DFT results

## monoclinic Cs2Cr4O13 (space group P2_1/c, No. 14)
hybrid DFT (HSE06) results
calculated min. direct gap: 3.24 eV
calculated electronic band gap Eg with SOC included: 3.24 eV

## orthorhombic TlMoO2F3 (space group Imma, No. 74)
hybrid DFT (HSE06) results
calculated min. direct gap: 4.49 eV
calculated electronic band gap Eg with SOC included: 4.31 eV
calculated smallest direct gap including spin–orbit coupling (SOC): 4.45 eV

## monoclinic La2(HPO3)3·H2O (space group C2/c, No. 15)
hybrid DFT (HSE06) results
calculated min. direct gap: 7.25 eV
calculated electronic band gap Eg with SOC included: 7.22 eV

## triclinic Rb2KNp2O7 (space group P-1, No. 2)
r²SCAN+U results
calculated min. direct gap: 1.80 eV
calculated electronic band gap Eg with SOC included: 1.42 eV

## orthorhombic Ce3O4Br (space group Cmcm, No. 63)
r²SCAN+U results
calculated min. direct gap: 1.27 eV

## monoclinic Na2CrCl6 (space group P2_1/c, No. 14)
hybrid DFT (HSE06) results
calculated min. direct gap: 1.28 eV

## orthorhombic CoPTe (space group Pca2_1, No. 29)
hybrid DFT (HSE06) results
calculated min. direct gap: 1.30 eV
calculated electronic band gap Eg with SOC included: 1.01 eV
calculated smallest direct gap including spin–orbit coupling (SOC): 1.18 eV

## K2AgIn3Se6 (space group C2/c), on the r2SCAN+rVV10 structure
TASK results
calculated min. direct gap: 2.45 eV

## aragonite-type BaCO3
hybrid DFT (HSE06) results
calculated min. direct gap: 6.28 eV
calculated density: 4.25 g/cc
formation energy with respect to competing phases: -400 meV/atom
observed: density = 4.308 g/cm³ (witherite, calculated from unit cell)

## orthorhombic Ta3N5, structure from r2SCAN relaxation
G₀W₀@r²SCAN, plus r²SCAN's shift by spin-orbit coupling results
calculated min. direct gap: 2.45 eV

## hexagonal Ba3Nb6Si4O26 (space group P-62m, No. 189)
hybrid DFT (HSE06) results
calculated min. direct gap: 3.87 eV

## TlTbSe2 (space group R-3m)
r²SCAN+rVV10 results
remark: 4f levels left out
calculated min. direct gap: 2.32 eV
calculated electronic band gap Eg with SOC included: 1.37 eV
calculated smallest direct gap including spin–orbit coupling (SOC): 2.14 eV

## monoclinic K3PaNp2O9 (space group C2, No. 5)
r²SCAN+U results
calculated min. direct gap: 1.84 eV
calculated electronic band gap Eg with SOC included: 1.53 eV

## La2Bi2Ti3O12 (space group Fmm2)
hybrid DFT (HSE06) results
calculated min. direct gap: 3.76 eV
calculated electronic band gap Eg with SOC included: 3.49 eV
calculated smallest direct gap including spin–orbit coupling (SOC): 3.76 eV

## CsBaPS4 (space group Pnma)
hybrid DFT (HSE06) results
calculated min. direct gap: 3.42 eV
calculated electronic band gap Eg with SOC included: 3.39 eV